DFT (r2SCAN) gives Rh2AuIn4 (R-3m) a real permittivity ε′ at 633 nm of -7.1 and an imaginary part of the dielectric function at 633 nm of 16. DFT (r2SCAN) predicts that PtNi<sub>3</sub> (P4/mmm) has a real permittivity ε′ at 633 nm of -17 and an imaginary part of the dielectric function at 633 nm of 21.